| Compound | Space group | System | Functional | Remark | Result | experiment |
|---|---|---|---|---|---|---|
| Ba2Au3In4Sb | P-4m2 | - | r2SCAN meta-GGA | - | reflectivity at 450 nm 55 %; reflectivity at 550 nm 54 %; reflectivity at 633 nm 55 %; reflectivity at 650 nm 55 % | - |
| InAl2P2Sb | Imm2 | - | r2SCAN meta-GGA | - | calculated minimum direct band gap 0.552 eV | - |
| amorphous Si0.7Sr0.3O1.7 on GaN | - | - | r²SCAN with hybrid band edges | a learned potential made the glass | valence band offset (VBO, barrier for holes from GaN into Si0.7Sr0.3O1.7) 1.635 eV | - |
| CaSiGeO5 | C2/c, No. 15 | - | r²SCAN+rVV10 | - | ΔE_f -2.81 eV per atom | - |
| Sb2Te5 | C2/m, No. 12 | - | r²SCAN+rVV10 | - | ΔE_f 0.02 eV per atom | - |
| RhRu3Sc4 | Fmmm, No. 69 | - | PBEsol+DMFT | - | largest local d moment surviving at long times in the paramagnet 0.047 μ_B; max. instantaneous d moment 1.417 μ_B; mass enhancement m*/m 1.076 | - |
| Bi2ZnCaCs2 | Ibam, No. 72 | - | r²SCAN+rVV10 | - | mean Bader basin volume V_Bader of Cs 43.3 Å^3; mean Bader basin volume V_Bader of Ca 16.6 Å^3; mean Bader basin volume V_Bader of Zn 20.9 Å^3; mean Bader basin volume V_Bader of Bi 55.1 Å^3 | - |
| Ga2Au5Cu | Pbam, No. 55 | - | r2SCAN meta-GGA | - | ω_p 5.88 eV; Fermi-surface rms average of v_F 9.23 ×10⁵ m/s; resistivity–mean free path product (ρλ) 14.4 ×10⁻¹⁶ Ω m²; lowest Drude plasma frequency 4.67 eV; ħω_p (max) 7.74 eV; product of bulk resistivity and mean free path (ρ_0λ) along the optimal axis 9.21 ×10⁻¹⁶ Ω m² | - |
| LaOsSi3 | I4mm | on the lattice of LaFeSi3 | PET-OMat-S (machine-learned potential) | - | lowest zone-center optical phonon frequency (negative if imaginary) 125.3 cm-1 | - |
| GePN3 | P21, No. 4 | - | HSE06 hybrid DFT | - | HSE06 BTE lattice thermal conductivity κ_L in the best-conducting direction at 300 K 65.83 W m-1 K-1 | - |
| La7Ca2 | P-31m, No. 162 | - | r2SCAN meta-GGA | - | elastic shear modulus 13.6 GPa; Young's modulus 33.8 GPa; negative ratio of transverse to axial strain 0.24; crystallographic density D_x 4.86 g/cc; K 21.7 GPa; universal anisotropic index 1.7 | - |
| Ga2MgAs2O7 | R32, No. 155 | - | r²SCAN+D3(BJ)-ATM | doubtful: it includes the strain energy of another functional's geometry | ΔE_f -1.84 eV per atom | - |
| Rb2SiF6 | P63mc | - | r2SCAN meta-GGA | - | E_hull 0.0 meV per atom; cohesive energy 4.69 eV per atom; crystallographic density D_x 3.70 g/cc | Rb2SiF6 (Fm-3m): density 3.332 g/cm³ (293 K) |
| V2Co3O8 | Cmc21, No. 36 | - | r²SCAN+U | - | net magnetic moment μ 0.69 Bohr magnetons per atom | - |
| InNbF6 | R-3 | - | r2SCAN meta-GGA | - | electron effective mass in the ab plane 9.5 m_0; effective electron mass in the c direction 6.7 m_0 | - |
| perovskite CrMn2SbO6 | - | - | PBEsol+DMFT at 600 K | - | magnetic-ion contribution to the states at the poorer edge of the DMFT gap (0 if there is no gap or a wide band sets it) 54 % | - |